Calculated properties

* NdIr2B2 in Fddd: r2SCAN meta-GGA average linear CTE at 100 K 3.5 ppm/K, average linear CTE at 200 K 5.0 ppm/K, average linear CTE at 300 K 5.8 ppm/K, average linear CTE at 400 K 6.3 ppm/K, average linear CTE at 500 K 6.6 ppm/K, average linear CTE at 700 K 6.9 ppm/K